La3In4Ge (I4/mcm), (100) surface, ending in La over 2 In by r2SCAN -> mean tensile surface stress (τ_11 + τ_22)/2 1.5 N/m
GeSiO₄ (I4̄), valence-band holes by r2SCAN with spin–orbit coupling (remark: The holes are so heavy that they may hop rather than move in bands, which the calculation assumes) -> Seebeck coefficient at 900 K and a carrier concentration of 1e+18 cm⁻³ 946 uV/K, Seebeck coefficient at 900 K and a carrier concentration of 1e+19 cm⁻³ 748 uV/K, Seebeck coefficient at 900 K and a carrier concentration of 1e+20 cm⁻³ 550 uV/K, Seebeck coefficient at 900 K and a carrier concentration of 1e+21 cm⁻³ 351 uV/K
Ti₂PtAl (Immm) by r2SCAN -> d_NN(Ti–Pt) 2.74 Å, d_NN(Pt–Al) 2.75 Å
beta-NaCaAlF₆ (101̄0), F-terminated, with F, F and NaCaAl beneath, from the bulk band edges by HSE06 -> CBM depth below vacuum 1.37 eV
Ca₂MgBiSb (Cmc2₁) by r2SCAN (remark: signs depend on the cell's orientation) -> SHG coefficient d32 -22.3 pm/V, SHG coefficient d31 19.1 pm/V, SHG coefficient d33 -8.19 pm/V
Sc₃RhIr₂ (P4/mmm) by r2SCAN -> bulk elastic modulus 170 GPa
Fe₂Pt₆Au (C2/m) by r2SCAN -> cell volume per atom 15.0 Å³ per atom
KNa₄Cu₃F₁₂ (Im3̄) by HSE06 -> calculated bandgap 0.00 eV
Ba3TaAs3O (Pnma) by r2SCAN+rVV10 and r2SCAN -> Frohlich constant for electrons 1.68, electron polaron stabilization energy 35 meV, electron polaron effective mass 0.97 m₀, valence-band Fröhlich constant 2.05, hole polaron binding energy 43 meV, m_pol (holes) 1.5 m₀
Bi3NbO7 (P-1) by r2SCAN shifted to the HSE06 gap -> n (λ = 589 nm, E at 21° to c) 2.47, n(589 nm) at 20° from the b axis 2.51, refractive index at 589 nm for light polarized at 24° to a 2.52
CuZnF₆ (P3̄1c) by HSE06 -> calculated band gap in one spin channel 3.43 eV
Nd2CoPtO6 (P21/c), at 300 K by r2SCAN+U -> median mean free path of heat carriers 42 nm, median group velocity of heat-carrying phonons 2.6 km/s, median phonon lifetime (heat-carrying modes) 16 ps